{"formula": "Cu2 Mg1 S2 Se2 Si1", "sg": "Fmm2", "case": "substitutional Al impurity at the Si site, at the allowed chemical potentials that minimize its formation energy", "xc": "r2SCAN with HSE06 band edges", "formation energy (E_F = E_g/2) [eV]": -0.03}
{"formula": "wolframite indium niobate", "case": "interstitial H, at the allowed chemical potentials that minimize its formation energy", "xc": "r2SCAN with HSE06 band edges", "remark": "further charges may be stable", "formation energy (E_F = E_g/2) [eV]": -0.06}
{"formula": "Cu3NbSe2S2", "sg": "Cmm2", "case": "W on Nb's site, in the growth that favours it most", "xc": "r2SCAN with HSE06 band edges", "remark": "further charges may be stable", "formation energy (E_F = E_g/2) [eV]": 0.47}
{"formula": "NZP-type SrZr4(PO4)6", "case": "O-site vacancy, Wyckoff position 18f (0.0, 0.18, 0.09), at the chemical potential limit most favorable to the defect", "xc": "r2SCAN with HSE06 band edges", "formation energy (E_F = E_g/2) [eV]": 1.67}
{"formula": "BaSi2O5", "sg": "Pnma", "case": "Al on Si's site, in the growth that favours it most", "xc": "r2SCAN with HSE06 band edges", "formation energy (E_F = E_g/2) [eV]": 0.59}
{"formula": "zinc-blende gallium arsenide", "sg": "F-43m", "case": "substitutional Be impurity at the Ga site, at the allowed chemical potentials that minimize its formation energy", "xc": "r2SCAN with HSE06 band edges", "formation energy (E_F = E_g/2) [eV]": -0.20}
{"formula": "GeS", "sg": "P21/m", "case": "Ge vacancy, in the growth that favours it most", "xc": "r2SCAN+rVV10 with HSE06 band edges", "remark": "The perfect crystal gains by a distortion that a defect or a carrier set off in another calculation, so it is probably unstable at 0 K, and these numbers are for the undistorted form", "formation energy (E_F = E_g/2) [eV]": 0.23}
{"formula": "brownmillerite Sr2In2O5", "sg": "Ima2", "case": "substitutional Sm impurity at the Sr site, at the allowed chemical potentials that minimize its formation energy", "xc": "r2SCAN with HSE06 band edges", "formation energy (E_F = E_g/2) [eV]": -0.40}
{"formula": "Be1 Cd4 Se5", "sg": "I-4", "case": "substitutional Br impurity at the Se site, growth environment most conducive to this defect, lattice site 2c (0, 0.5, 0.25)", "xc": "r2SCAN+rVV10 with HSE06 band edges", "formation energy (E_F = E_g/2) [eV]": -0.08}
{"formula": "sulvanite Cu3NbS4", "sg": "P-43m", "case": "F on S's site, in the growth that favours it most", "xc": "r2SCAN with HSE06 band edges", "formation energy (E_F = E_g/2) [eV]": 1.82}
{"formula": "hafnium oxysulfide (HfOS)", "sg": "P2_13", "case": "substitutional Fe impurity at the Hf site, at the allowed chemical potentials that minimize its formation energy", "xc": "r2SCAN with HSE06 band edges", "formation energy (E_F = E_g/2) [eV]": 2.20}
{"formula": "Al2 As3 Ga1", "sg": "Cc", "case": "substitutional Mg impurity at the Ga site, at the allowed chemical potentials that minimize its formation energy", "xc": "r2SCAN with HSE06 band edges", "formation energy (E_F = E_g/2) [eV]": 0.29}
{"formula": "KNa2P3O9", "sg": "P-1", "case": "interstitial Na, in the growth that favours it most", "xc": "r2SCAN with HSE06 band edges", "formation energy (E_F = E_g/2) [eV]": 0.90}
{"formula": "alpha-NaFeO2-type potassium bismuth sulfide", "case": "substitutional Ni impurity at the Bi site, at the allowed chemical potentials that minimize its formation energy", "xc": "r2SCAN+rVV10 with HSE06 band edges", "remark": "further charges may be stable", "formation energy (E_F = E_g/2) [eV]": 1.19}
{"formula": "Mg6TiO8", "sg": "Fm-3m", "case": "Li on Mg's site, in the growth that favours it most", "xc": "r2SCAN with HSE06 band edges", "remark": "further charges may be stable", "formation energy (E_F = E_g/2) [eV]": 0.12}
{"formula": "Al4 Ba1 O7", "sg": "Pnma", "case": "substitutional Si impurity at the Al site, position 8d, fractional coordinates 0.09, 0.63, 0.29, growth limit with the lowest E_form for this defect", "xc": "r2SCAN with HSE06 band edges", "remark": "further charges may be stable", "formation energy (E_F = E_g/2) [eV]": -1.30}
{"formula": "Cu1 S3 Sb1", "sg": "R-3", "case": "antisite Sb on the S sublattice, at the allowed chemical potentials that minimize its formation energy", "xc": "r2SCAN+rVV10 with HSE06 band edges", "remark": "further charges may be stable", "formation energy (E_F = E_g/2) [eV]": 2.09}
{"formula": "schafarzikite-type zinc antimonite", "case": "Zn-site vacancy, at the allowed chemical potentials that minimize its formation energy", "xc": "r2SCAN with HSE06 band edges", "formation energy (E_F = E_g/2) [eV]": 2.51}
{"formula": "orthorhombic tantalum(V) nitride", "case": "substitutional C impurity at the Ta site, 8f site at (0, 0.13, 0.56), in equilibrium with the host's decomposition products", "xc": "r2SCAN with HSE06 band edges", "formation energy (E_F = E_g/2) [eV]": 4.83}
{"formula": "CdP2", "sg": "Pna21", "case": "interstitial H, in the growth that favours it most", "xc": "r2SCAN with HSE06 band edges", "formation energy (E_F = E_g/2) [eV]": 1.46}
{"formula": "In1 La1 O4 Sr1", "sg": "Pca2_1", "case": "substitutional Sn impurity at the In site, at the allowed chemical potentials that minimize its formation energy", "xc": "r2SCAN with HSE06 band edges", "remark": "further charges may be stable", "formation energy (E_F = E_g/2) [eV]": -0.39}
{"formula": "LiBO2", "sg": "I-42d", "case": "Ge on B's site, in the growth that favours it most", "xc": "r2SCAN with HSE06 band edges", "remark": "further charges may be stable", "formation energy (E_F = E_g/2) [eV]": 2.55}
{"formula": "Mg1 O2 Zn1", "sg": "Pmc2_1", "case": "substitutional Li impurity at the Mg site, at the allowed chemical potentials that minimize its formation energy", "xc": "r2SCAN with HSE06 band edges", "remark": "further charges may be stable", "formation energy (E_F = E_g/2) [eV]": 0.70}
{"formula": "ilmenite magnesium metastannate", "case": "substitutional Al impurity at the Sn site, at the allowed chemical potentials that minimize its formation energy", "xc": "r2SCAN with HSE06 band edges", "remark": "further charges may be stable", "formation energy (E_F = E_g/2) [eV]": 1.35}
{"formula": "SrMg2Sb2", "sg": "P-3m1", "case": "Sr on Mg's site, in the growth that favours it most", "xc": "r2SCAN+rVV10 with HSE06 band edges", "formation energy (E_F = E_g/2) [eV]": 0.95}
{"formula": "tin(II) oxysulfate (Sn2O(SO4))", "sg": "P-42_1c", "case": "interstitial Cu, at the allowed chemical potentials that minimize its formation energy", "xc": "r2SCAN with HSE06 band edges", "remark": "further charges may be stable", "formation energy (E_F = E_g/2) [eV]": 2.03}
{"formula": "I3 Na1 O8", "sg": "P-4", "case": "Na-site vacancy, 1c site (0.5, 0.5, 0), in equilibrium with the host's decomposition products", "xc": "r2SCAN with HSE06 band edges", "formation energy (E_F = E_g/2) [eV]": 0.43}
{"formula": "orthorhombic perovskite YGaO3", "case": "native Ga interstitial, at the allowed chemical potentials that minimize its formation energy", "xc": "r2SCAN with HSE06 band edges", "remark": "further charges may be stable", "formation energy (E_F = E_g/2) [eV]": 3.60}
{"formula": "barium pentatitanate (BaTi5O11)", "sg": "P2_1/c", "case": "Ti-site vacancy, Wyckoff site 4e at 0.49, 0.17, 0.07, growth conditions giving the lowest defect formation energy", "xc": "r2SCAN with HSE06 band edges", "formation energy (E_F = E_g/2) [eV]": 3.33}
{"formula": "thortveitite-type indium disilicate", "case": "antisite Si on the In sublattice, at the allowed chemical potentials that minimize its formation energy", "xc": "r2SCAN with HSE06 band edges", "remark": "further charges may be stable", "formation energy (E_F = E_g/2) [eV]": 1.50}
{"formula": "Cu2 Hf1 Se1 Te2", "sg": "C2/m", "case": "substitutional Fe impurity at the Hf site, at the allowed chemical potentials that minimize its formation energy", "xc": "r2SCAN with HSE06 band edges", "remark": "further charges may be stable", "formation energy (E_F = E_g/2) [eV]": 0.64}
{"formula": "LiCa2C3H", "sg": "P4/mbm", "case": "substitutional Al impurity at the C site, Wyckoff position 4g (0.36, 0.86, 0), chemical potential limit giving the lowest defect formation energy", "xc": "r2SCAN with HSE06 band edges", "formation energy (E_F = E_g/2) [eV]": 3.54}